When SnPd₂Ti₂ in R-3m is calculated with r²SCAN, the total spin moment is 2.10 μB per formula unit.

We ran HSE on beta-Be₃N₂ and found that its total magnetic moment is 0.00 μB per formula unit.

When CaGeSi₃O₉ in P-6c2 is calculated with r²SCAN, the total spin moment is 0.00 μB/formula unit.

When VZrHfTe₆ in R3 is calculated with HSE06+D3(BJ) (remark: another spin order may be lower), the magnetic moment is 1.52 μB/formula unit.